Computed values

| Compound | Symmetry | Theory | Result |
|---|---|---|---|
| hexagonal Am4OBr6 | P63mc | r²SCAN+rVV10 shifted to the HSE06 gap | no(589 nm) 2.49; c-axis refractive index at 589 nm 2.60 |
| orthorhombic KFeCl3 | Pnma | r²SCAN+U shifted to the HSE06 gap | refractive index at 589 nm for light polarized along a 1.78; n (E ∥ b, λ = 589 nm) 1.80; c-axis refractive index at 589 nm 1.80 |
| monoclinic KNaHfO3 | C2/c | r²SCAN shifted to the HSE06 gap | RI at 589 nm (almost normal to the bc plane) 1.70; refractive index n for 589 nm light polarised at 3° to the c axis 1.76; n (E ∥ b, λ = 589 nm) 1.78 |
| tetragonal Ba2SrWO6 | I4/m | r²SCAN shifted to the HSE06 gap | no(589 nm) 2.07; c-axis refractive index at 589 nm 2.09 |
| trigonal Tl3Y(PO4)2 | P-3m1 | r²SCAN shifted to the HSE06 gap | no(589 nm) 2.01; c-axis refractive index at 589 nm 1.96 |
| rhombohedral NaSmTe2 | R-3m | r²SCAN+rVV10 shifted to the HSE06 gap | no(589 nm) 3.08; c-axis refractive index at 589 nm 2.77 |
| Rb2SrI3Br | Immm | r²SCAN+rVV10 shifted to the HSE06 gap | refractive index at 589 nm for light polarized along a 1.74; n (E ∥ b, λ = 589 nm) 1.76; c-axis refractive index at 589 nm 1.77 |
| hexagonal Cs4K2BiP | P-6m2 | r²SCAN shifted to the HSE06 gap + spin-orbit coupling | no(589 nm) 1.89; c-axis refractive index at 589 nm 2.22 |
| monoclinic LiCd2(SeO3)2(OH) | P21/c | r²SCAN shifted to the HSE06 gap | n (E ∥ b, λ = 589 nm) 1.85; refractive index n for 589 nm light polarised at 25° to the c axis 1.86; refractive index for 589 nm light polarised at an angle of 24° to the a-axis 1.91 |
| triclinic C14H7ClN4O5 | P-1 | r²SCAN+rVV10 shifted to the HSE06 gap | refractive index for 589 nm light polarised at an angle of 21° to the a-axis 1.59; 589 nm refractive index along an indicatrix axis inclined at 18° to b 2.06; refractive index n for 589 nm light polarised at 21° to the c axis 2.33 |
| monoclinic Bi4Se5S | C2/m | r²SCAN+rVV10 shifted to the HSE06 gap | refractive index n for 589 nm light polarised at 31° to the c axis 4.32; n (E ∥ b, λ = 589 nm) 4.60; refractive index for 589 nm light polarised at an angle of 16° to the a-axis 4.71 |
| monoclinic Li2B2S7 | C2/c | r²SCAN shifted to the HSE06 gap | refractive index n for 589 nm light polarised at 15° to the c axis 2.16; n (E ∥ b, λ = 589 nm) 2.17; refractive index for 589 nm light polarised at an angle of 46° to the a-axis 2.48 |
| Bi5Al3Br12 | R-3c | r²SCAN+rVV10 shifted to the HSE06 gap | no(589 nm) 2.67; c-axis refractive index at 589 nm 3.15 |
| orthorhombic C7H6BNO2 | Fdd2 | r²SCAN+rVV10 shifted to the HSE06 gap | refractive index at 589 nm for light polarized along a 1.73; n (E ∥ b, λ = 589 nm) 2.13; c-axis refractive index at 589 nm 1.77 |
| monoclinic Tl2Ag2PaSe4 | C2/m | r²SCAN+rVV10 shifted to the HSE06 gap | refractive index for 589 nm light polarised at an angle of 5° to the a-axis 2.96; index of refraction at 589 nm for light polarized almost perpendicular to the ac-plane 3.00; refractive index at 589 nm nearly normal to the ab plane 3.10 |
| rhombohedral Ba3MgRhO6 | R-3c | r²SCAN shifted to the HSE06 gap | no(589 nm) 1.89; c-axis refractive index at 589 nm 0.97 |